HSE06 hybrid DFT run on Y₂Mo₄O₁₅ (P2₁/c, No. 14), interstitial Mo (remark: further charges may be stable) finished: (3+/2+) level relative to the valence band maximum = 3.44 eV, (3+/2+) level's depth below the conduction band minimum = 1.36 eV, (2+/+) level relative to the valence band maximum = 4.21 eV, (2+/+) level's depth below the conduction band minimum = 0.59 eV
DD-RSH-CAM run on high-temperature monoclinic BiPO₄, interstitial O finished: (+/0) level relative to the valence band maximum = 1.83 eV, donor ionization energy (+/0) = 4.74 eV, (0/2-) level relative to the valence band maximum = 3.47 eV, (0/2-) level's depth below the conduction band minimum = 3.09 eV
HSE06 hybrid DFT run on HfO₂ (P4₂/nmc, No. 137), Ni atom occupying a Hf lattice site (remark: further charges may be stable) finished: (3+/2+) level relative to the valence band maximum = 1.21 eV, (3+/2+) level's depth below the conduction band minimum = 5.16 eV, (2+/-) level relative to the valence band maximum = 1.42 eV, (2+/-) level's depth below the conduction band minimum = 4.95 eV
r2SCAN+rVV10 with HSE06 band edges run on Hg3CdS4 (I-42m), Mn on Cd's site finished: (+/0) level relative to the valence band maximum = 0.12 eV, donor ionization energy (+/0) = 0.70 eV